DFT results

At the r2SCAN meta-GGA level, amorphous Zr50N35Ta10B5 (remark: a learned potential made the glass; some cells are partly ordered; this method failed its lab check) shows a total thermal conductivity (100 K) of 1.23 W/(m K), a total thermal conductivity (150 K) of 1.75 W/(m K), a total thermal conductivity (200 K) of 2.23 W/(m K), a total thermal conductivity (250 K) of 2.71 W/(m K), a total thermal conductivity (400 K) of 4.14 W/(m K) and a total thermal conductivity (500 K) of 5.10 W/(m K).